compound	space group	case	theory	remark	result	measured
orthorhombic WTiO4	P21212	-	PBEsol+DMFT	-	Sommerfeld constant 4.938 mJ/(mol K²)	-
cubic VPt	Pm-3m	-	PBEsol+DMFT	-	Sommerfeld constant 30.50 mJ/(mol K²)	-
CoRhTe4	P2/m	-	r2SCAN+rVV10	-	energy above the ground-state hull 34 meV atom⁻¹; crystal binding energy relative to isolated atoms 3.77 eV/atom; Fermi-level density of states 0.49 per eV per atom; Sommerfeld parameter γ from the bare DOS at EF 6.90 mJ/(mol K²); mass density 7.98 g/cm3; energy of formation including the spin-orbit interaction -0.301 eV/atom	-
Sc2Ru3Co	R-3m	-	PBEsol+DMFT	-	Sommerfeld constant 19.038 mJ/(mol K²)	-
tetragonal Pd2Pt9Sb	P4/mmm	-	r2SCAN	-	energy above the ground-state hull 52 meV atom⁻¹; crystal binding energy relative to isolated atoms 5.23 eV/atom; Fermi-level density of states 1.27 per eV per atom; Sommerfeld parameter γ from the bare DOS at EF 35.9 mJ/(mol K²); mass density 18.53 g/cm3; energy of formation including the spin-orbit interaction -0.063 eV/atom	-
tetragonal Zr2FeRh	P4/mmm	-	PBEsol+DMFT	-	Sommerfeld constant 18.612 mJ/(mol K²)	-
hexagonal RuRh3	P-6m2	-	PBEsol+DMFT	-	Sommerfeld constant 14.972 mJ/(mol K²)	Rh0.75Ru0.25 (alloy, Fm-3m): Sommerfeld coefficient 4.385 mJ/(mol K²) (low-temperature specific heat)
tetragonal HfCoGe2	P4/nmm	-	r2SCAN	-	energy above the ground-state hull 38 meV atom⁻¹; crystal binding energy relative to isolated atoms 5.15 eV/atom; Fermi-level density of states 0.40 per eV per atom; Sommerfeld parameter γ from the bare DOS at EF 3.72 mJ/(mol K²); mass density 10.07 g/cm3; energy of formation including the spin-orbit interaction -0.434 eV/atom	-
Li2NiSi	F-43m	-	r2SCAN, harmonic, at constant volume	-	isochoric heat capacity at 298 K from r2SCAN harmonic lattice dynamics 81.2 J/(mol K)	-
monoclinic La2P3N7	C2/c	-	r2SCAN	-	heat capacity Cv at 50 K 23 J/(mol K); heat capacity Cv at 100 K 66 J/(mol K); heat capacity Cv at 200 K 136 J/(mol K); heat capacity Cv at 298 K 185 J/(mol K); heat capacity Cv at 600 K 256 J/(mol K); heat capacity Cv at 1000 K 282 J/(mol K)	-
hexagonal BaCo3Ni2	P6/mmm	-	PBEsol+DMFT	-	Sommerfeld constant 184.38 mJ/(mol K²)	-
monoclinic CoAlSi	P21/m	-	PBEsol+DMFT	-	Sommerfeld constant 4.197 mJ/(mol K²)	-
orthorhombic Hf6MnRh5	Immm	-	r2SCAN	-	energy above the ground-state hull 58 meV atom⁻¹; crystal binding energy relative to isolated atoms 6.47 eV/atom; Fermi-level density of states 0.80 per eV per atom; Sommerfeld parameter γ from the bare DOS at EF 22.8 mJ/(mol K²); mass density 13.39 g/cm3; energy of formation including the spin-orbit interaction -0.764 eV/atom	-
Ga2Al2As3Bi	Cmm2	-	r2SCAN	-	lowest zone-centre optic mode frequency (negative when imaginary) 61.91 1/cm; coefficient of linear expansion at room temperature averaged over the three principal axes 5.361 ppm/°C; Grüneisen constant γ at room temperature 0.678; molar heat capacity at constant pressure and 300 K 183.92 J/(mol K); entropy at 298.15 K 261.60 J/(mol K)	-
tetragonal BaMg2Pt2	I4/mmm	-	r2SCAN	-	energy above the ground-state hull 0.0 meV atom⁻¹; crystal binding energy relative to isolated atoms 4.19 eV/atom; Fermi-level density of states 0.35 per eV per atom; Sommerfeld parameter γ from the bare DOS at EF 4.15 mJ/(mol K²); mass density 8.41 g/cm3; energy of formation including the spin-orbit interaction -0.786 eV/atom	-
SrMg2Ni	Cmcm	-	r2SCAN	-	energy above the ground-state hull 70 meV atom⁻¹; crystal binding energy relative to isolated atoms 2.52 eV/atom; Fermi-level density of states 0.65 per eV per atom; Sommerfeld parameter γ from the bare DOS at EF 6.16 mJ/(mol K²); mass density 3.34 g/cm3	-
Sc12HfAl3	P4/mmm	-	r2SCAN	-	energy above the ground-state hull 59 meV atom⁻¹; crystal binding energy relative to isolated atoms 4.25 eV/atom; Fermi-level density of states 0.75 per eV per atom; Sommerfeld parameter γ from the bare DOS at EF 28.3 mJ/(mol K²); mass density 3.69 g/cm3; energy of formation including the spin-orbit interaction -0.164 eV/atom	-
epsilon-Ag3Sn	-	-	r2SCAN	-	specific heat c at room temperature 0.237 kJ/(kg K); Cel 0.8 J/(mol K)	-
cubic ZrPtNi4	F-43m	2.5 GPa	PBEsol+DMFT	-	Sommerfeld constant 22.674 mJ/(mol K²)	-
SrNiSn2Ge	I4mm	-	PBEsol+DMFT	-	Sommerfeld constant 3.585 mJ/(mol K²)	-
tetragonal CuGaGeTe4	I-4	-	r2SCAN+rVV10	-	S_vib(50 K) 49.0 J/(mol K); S_vib(100 K) 120.4 J/(mol K); S_vib(200 K) 222.6 J/(mol K); S_vib(298 K) 288.4 J/(mol K); S_vib(600 K) 408.1 J/(mol K); S_vib(1000 K) 496.3 J/(mol K)	-
cubic Gd3Sc5O12	Ia-3d	-	r2SCAN	-	S_vib(50 K) 26 J/(mol K); S_vib(100 K) 102 J/(mol K); S_vib(200 K) 268 J/(mol K); S_vib(298 K) 412 J/(mol K); S_vib(600 K) 716 J/(mol K); S_vib(1000 K) 960 J/(mol K)	-
cubic TiNbMo2	Fm-3m	-	PET-OMAD-S (machine-learned potential)	-	lowest zone-centre optic mode frequency (negative when imaginary) 151.8 1/cm; coefficient of linear expansion at room temperature averaged over the three principal axes 7.556 ppm/°C; Grüneisen constant γ at room temperature 1.656; molar heat capacity at constant pressure and 300 K 94.60 J/(mol K); entropy at 298.15 K 124.60 J/(mol K)	-
Fe6GeTe6S2	C222	-	r2SCAN+rVV10, harmonic, at constant volume	-	isochoric heat capacity at 298 K from r2SCAN harmonic lattice dynamics 351 J/(mol K)	-
tetragonal Sr5Mg4Ag	P4/mmm	-	r2SCAN	-	energy above the ground-state hull 51 meV atom⁻¹; crystal binding energy relative to isolated atoms 1.94 eV/atom; Fermi-level density of states 0.86 per eV per atom; Sommerfeld parameter γ from the bare DOS at EF 20.2 mJ/(mol K²); mass density 3.03 g/cm3	-
amorphous Si48Te23Se29	-	-	r2SCAN+rVV10	a learned potential made the glass	phonon entropy at room temperature 3.99 k_B per atom; zero-point energy per atom 41.1 meV atom⁻¹	-
rhombohedral Nb6Fe7	R-3m	lattice parameters set to Nb6V7 values	PBEsol+DMFT	-	Sommerfeld constant 151.3 mJ/(mol K²)	-
monoclinic Mg2Ge3O8	C2/m	-	harmonic phonons in HSE06 (as a correction to r2SCAN's)	-	phonon entropy at 298 K calculated with the HSE06 hybrid functional 183 J/(mol K); lattice heat capacity at 298 K from HSE06 harmonic phonons 226 J/(mol K); high-to-low edge ratio of the lowest-lying vibrational band gap with the HSE06 hybrid functional (1 for a gapless spectrum) 1; maximum HSE06 phonon frequency at Γ (no NAC) 776 1/cm; largest imaginary phonon frequency (HSE06, given as negative, 0 if none) 0 1/cm; wavenumber of the lowest-lying q = 0 optical phonon at the HSE06 level (negative for an unstable mode) 179 1/cm	-
rhombohedral VMo2CrO6	R3	8 GPa	PBEsol+DMFT	-	Sommerfeld constant 14.03 mJ/(mol K²)	-
Pt5Ga3 phase	-	-	r2SCAN	-	(V_compound − V_elements)/V_elements -11.2 %; ΔfH -454.4 kJ/mol; formation energy relative to competing phases 8.0 kJ/mol; Young's modulus 150 GPa; B 212 GPa; shear modulus G 54 GPa	-
CaMg2Si2	I4/mmm	-	r2SCAN	-	energy above the ground-state hull 29 meV atom⁻¹; crystal binding energy relative to isolated atoms 3.31 eV/atom; Fermi-level density of states 0.28 per eV per atom; Sommerfeld parameter γ from the bare DOS at EF 3.35 mJ/(mol K²); mass density 2.25 g/cm3	-
TaMo2N3	R32	-	PBEsol+DMFT	-	Sommerfeld constant 8.682 mJ/(mol K²)	-